Simulation summary

When Sc2MoAl2Ga [C2/m, no. 12] is calculated with DFT (r2SCAN), the enthalpy of formation is -0.49 eV per atom.